Calculated properties

CoRhSe4 (No. 10) | r²SCAN+rVV10 | unscreened plasma energy of the conduction electrons: 4.16 eV | lowest of the three principal unscreened plasma energies: 3.26 eV | lowest plasmon energy: 21.51 eV | total solar absorptance of an opaque surface: 45 % | luminous transmittance of a 10 nm thick film: 26 % | width of the photon-energy range with hyperbolic dispersion: 0.00 eV
ScMnRhPd (F-43m) | r2SCAN | unscreened plasma energy of the conduction electrons: 4.60 eV | lowest plasmon energy: 9.68 eV | plasmonic figure of merit −ε′/ε″ at 633 nm: 0.31 | total solar absorptance of an opaque surface: 42 % | luminous transmittance of a 10 nm thick film: 37 % | mean imaginary dielectric constant ε₂ due to interband transitions at wavelengths of 800 to 2500 nm: 36
Ta4Rh5Ga (No. 47) | r2SCAN | unscreened plasma energy of the conduction electrons: 5.56 eV | lowest of the three principal unscreened plasma energies: 3.11 eV | lowest plasmon energy: 10.40 eV | total solar absorptance of an opaque surface: 38 % | luminous transmittance of a 10 nm thick film: 19 % | width of the photon-energy range with hyperbolic dispersion: 0.00 eV
IrPd2Zn5 (No. 139) | r2SCAN | unscreened plasma energy of the conduction electrons: 5.47 eV | lowest of the three principal unscreened plasma energies: 5.19 eV | lowest plasmon energy: 14.33 eV | plasmonic figure of merit −ε′/ε″ at 633 nm: 0.67 | total solar absorptance of an opaque surface: 35 % | luminous transmittance of a 10 nm thick film: 32 %
Ca3LaMg4 (No. 123) | r2SCAN | unscreened plasma energy of the conduction electrons: 3.72 eV | lowest of the three principal unscreened plasma energies: 2.98 eV | lowest plasmon energy: 9.94 eV | plasmonic figure of merit −ε′/ε″ at 633 nm: 0.70 | total solar absorptance of an opaque surface: 34 % | luminous transmittance of a 10 nm thick film: 39 %
YAlB4 (No. 55) | r2SCAN | unscreened plasma energy of the conduction electrons: 4.09 eV | lowest of the three principal unscreened plasma energies: 3.24 eV | lowest plasmon energy: 18.90 eV | total solar absorptance of an opaque surface: 46 % | width of the photon-energy range with hyperbolic dispersion: 0.04 eV
Y5ZrBi6 (No. 12) | r²SCAN+rVV10 | unscreened plasma energy of the conduction electrons: 2.87 eV | lowest of the three principal unscreened plasma energies: 2.76 eV | lowest plasmon energy: 15.15 eV | total solar absorptance of an opaque surface: 58 % | luminous transmittance of a 10 nm thick film: 29 % | width of the photon-energy range with hyperbolic dispersion: 0.00 eV
fcc plutonium | r2SCAN | unscreened plasma energy of the conduction electrons: 5.29 eV | lowest plasmon energy: 12.39 eV | plasmonic figure of merit −ε′/ε″ at 633 nm: 0.41 | total solar absorptance of an opaque surface: 28 % | luminous transmittance of a 10 nm thick film: 12 % | mean imaginary dielectric constant ε₂ due to interband transitions at wavelengths of 800 to 2500 nm: 77
Sr8Fe8O23 (No. 139) | r²SCAN+U | unscreened plasma energy of the conduction electrons: 1.82 eV | lowest of the three principal unscreened plasma energies: 1.43 eV | total solar absorptance of an opaque surface: 72 % | luminous transmittance of a 10 nm thick film: 64 % | width of the photon-energy range with hyperbolic dispersion: 0.00 eV | mean imaginary dielectric constant ε₂ due to interband transitions at wavelengths of 800 to 2500 nm: 7.2
VMo3Cr4 (No. 47) | r2SCAN | unscreened plasma energy of the conduction electrons: 5.96 eV | lowest of the three principal unscreened plasma energies: 5.67 eV | lowest plasmon energy: 10.89 eV | total solar absorptance of an opaque surface: 38 % | luminous transmittance of a 10 nm thick film: 11 % | width of the photon-energy range with hyperbolic dispersion: 0.00 eV
YAu2Cd (No. 225) | r2SCAN | unscreened plasma energy of the conduction electrons: 6.59 eV | lowest plasmon energy: 11.19 eV | plasmonic figure of merit −ε′/ε″ at 633 nm: 2.0 | total solar absorptance of an opaque surface: 24 % | luminous transmittance of a 10 nm thick film: 49 % | mean imaginary dielectric constant ε₂ due to interband transitions at wavelengths of 800 to 2500 nm: 34
La2IrSn (No. 11) | r2SCAN | unscreened plasma energy of the conduction electrons: 2.57 eV | lowest of the three principal unscreened plasma energies: 1.89 eV | lowest plasmon energy: 12.44 eV | total solar absorptance of an opaque surface: 48 % | luminous transmittance of a 10 nm thick film: 37 % | width of the photon-energy range with hyperbolic dispersion: 0.00 eV
HfRuC (P-62m) | r2SCAN | unscreened plasma energy of the conduction electrons: 4.13 eV | lowest of the three principal unscreened plasma energies: 1.82 eV | lowest plasmon energy: 16.34 eV | total solar absorptance of an opaque surface: 49 % | luminous transmittance of a 10 nm thick film: 20 % | width of the photon-energy range with hyperbolic dispersion: 0.39 eV
LaRhIn (P-62m) | r2SCAN | unscreened plasma energy of the conduction electrons: 3.18 eV | lowest of the three principal unscreened plasma energies: 2.76 eV | lowest plasmon energy: 12.30 eV | total solar absorptance of an opaque surface: 42 % | luminous transmittance of a 10 nm thick film: 23 % | width of the photon-energy range with hyperbolic dispersion: 0.00 eV
SrPdAl2 (Cmcm) | r2SCAN | unscreened plasma energy of the conduction electrons: 4.53 eV | lowest of the three principal unscreened plasma energies: 3.59 eV | lowest plasmon energy: 12.34 eV | plasmonic figure of merit −ε′/ε″ at 633 nm: 0.60 | total solar absorptance of an opaque surface: 40 % | luminous transmittance of a 10 nm thick film: 46 %
NiAl2Si2 (Immm) | r2SCAN | unscreened plasma energy of the conduction electrons: 6.60 eV | lowest of the three principal unscreened plasma energies: 4.92 eV | lowest plasmon energy: 17.76 eV | total solar absorptance of an opaque surface: 39 % | luminous transmittance of a 10 nm thick film: 21 % | width of the photon-energy range with hyperbolic dispersion: 0.00 eV
Pt8B2P (No. 12) | r2SCAN | unscreened plasma energy of the conduction electrons: 3.94 eV | lowest of the three principal unscreened plasma energies: 3.46 eV | lowest plasmon energy: 21.63 eV | total solar absorptance of an opaque surface: 40 % | luminous transmittance of a 10 nm thick film: 20 % | width of the photon-energy range with hyperbolic dispersion: 0.00 eV
Sc4AsTe3 (No. 65) | r2SCAN | unscreened plasma energy of the conduction electrons: 2.95 eV | lowest of the three principal unscreened plasma energies: 2.51 eV | lowest plasmon energy: 17.07 eV | total solar absorptance of an opaque surface: 60 % | luminous transmittance of a 10 nm thick film: 54 % | width of the photon-energy range with hyperbolic dispersion: 0.00 eV
TaMoIr2 (No. 123) | r2SCAN | unscreened plasma energy of the conduction electrons: 7.45 eV | lowest plasmon energy: 13.95 eV | total solar absorptance of an opaque surface: 37 % | luminous transmittance of a 10 nm thick film: 16 % | width of the photon-energy range with hyperbolic dispersion: 0.00 eV | mean imaginary dielectric constant ε₂ due to interband transitions at wavelengths of 800 to 2500 nm: 22
Cu2Au4Ga (No. 139) | r2SCAN | unscreened plasma energy of the conduction electrons: 6.65 eV | lowest of the three principal unscreened plasma energies: 6.31 eV | plasmonic figure of merit −ε′/ε″ at 633 nm: 1.0 | total solar absorptance of an opaque surface: 27 % | luminous transmittance of a 10 nm thick film: 35 % | width of the photon-energy range with hyperbolic dispersion: 0.00 eV
Ti3NbIn2C2 (P3m1) | r2SCAN | unscreened plasma energy of the conduction electrons: 2.82 eV | lowest of the three principal unscreened plasma energies: 1.66 eV | lowest plasmon energy: 15.76 eV | total solar absorptance of an opaque surface: 48 % | luminous transmittance of a 10 nm thick film: 23 % | width of the photon-energy range with hyperbolic dispersion: 0.00 eV
ZrRhPdPt (No. 47) | r2SCAN | unscreened plasma energy of the conduction electrons: 4.40 eV | lowest of the three principal unscreened plasma energies: 4.24 eV | lowest plasmon energy: 9.45 eV | total solar absorptance of an opaque surface: 44 % | luminous transmittance of a 10 nm thick film: 12 % | width of the photon-energy range with hyperbolic dispersion: 0.00 eV
Ba2YSe3 (P-3m1) | r²SCAN+rVV10 | unscreened plasma energy of the conduction electrons: 2.93 eV | lowest of the three principal unscreened plasma energies: 1.61 eV | lowest plasmon energy: 1.53 eV | interband transition threshold: 0.40 eV | optical transparency window width ΔE above the plasmon: 1.55 eV | total solar absorptance of an opaque surface: 67 %
MoPt2Zn (No. 123) | r2SCAN | unscreened plasma energy of the conduction electrons: 4.55 eV | lowest of the three principal unscreened plasma energies: 4.37 eV | lowest plasmon energy: 21.05 eV | plasmonic figure of merit −ε′/ε″ at 633 nm: 0.11 | total solar absorptance of an opaque surface: 36 % | luminous transmittance of a 10 nm thick film: 19 %
CeFeH5 (No. 71) | r2SCAN | unscreened plasma energy of the conduction electrons: 2.28 eV | lowest of the three principal unscreened plasma energies: 0.25 eV | lowest plasmon energy: 13.15 eV | interband transition threshold: 0.66 eV | total solar absorptance of an opaque surface: 68 % | luminous transmittance of a 10 nm thick film: 55 %
V3WMo3 (No. 11) | r2SCAN | unscreened plasma energy of the conduction electrons: 5.82 eV | lowest of the three principal unscreened plasma energies: 5.53 eV | lowest plasmon energy: 11.07 eV | plasmonic figure of merit −ε′/ε″ at 633 nm: 0.10 | total solar absorptance of an opaque surface: 34 % | luminous transmittance of a 10 nm thick film: 15 %
PdAu4 (No. 12) | r2SCAN | unscreened plasma energy of the conduction electrons: 7.43 eV | lowest of the three principal unscreened plasma energies: 6.91 eV | plasmonic figure of merit −ε′/ε″ at 633 nm: 0.57 | total solar absorptance of an opaque surface: 30 % | luminous transmittance of a 10 nm thick film: 32 % | width of the photon-energy range with hyperbolic dispersion: 0.00 eV
CaPdAs (No. 62) | r2SCAN | unscreened plasma energy of the conduction electrons: 3.71 eV | lowest of the three principal unscreened plasma energies: 2.77 eV | lowest plasmon energy: 1.87 eV | optical transparency window width ΔE above the plasmon: 0.00 eV | total solar absorptance of an opaque surface: 54 % | luminous transmittance of a 10 nm thick film: 61 %
Tb4IrIn (No. 216) | r2SCAN | unscreened plasma energy of the conduction electrons: 1.45 eV | lowest plasmon energy: 12.83 eV | total solar absorptance of an opaque surface: 44 % | luminous transmittance of a 10 nm thick film: 24 % | mean imaginary dielectric constant ε₂ due to interband transitions at wavelengths of 800 to 2500 nm: 43
Th3Pt (No. 63) | r2SCAN | unscreened plasma energy of the conduction electrons: 3.86 eV | lowest of the three principal unscreened plasma energies: 3.51 eV | lowest plasmon energy: 12.99 eV | plasmonic figure of merit −ε′/ε″ at 633 nm: 0.65 | total solar absorptance of an opaque surface: 27 % | luminous transmittance of a 10 nm thick film: 16 %
Pd2GaAl2 (No. 164) | r2SCAN | unscreened plasma energy of the conduction electrons: 6.00 eV | lowest of the three principal unscreened plasma energies: 4.72 eV | lowest plasmon energy: 16.47 eV | plasmonic figure of merit −ε′/ε″ at 633 nm: 0.26 | total solar absorptance of an opaque surface: 41 % | luminous transmittance of a 10 nm thick film: 31 %
Ca5Bi (No. 65) | r2SCAN | unscreened plasma energy of the conduction electrons: 2.71 eV | lowest of the three principal unscreened plasma energies: 2.35 eV | lowest plasmon energy: 10.19 eV | plasmonic figure of merit −ε′/ε″ at 633 nm: 0.25 | total solar absorptance of an opaque surface: 49 % | luminous transmittance of a 10 nm thick film: 42 %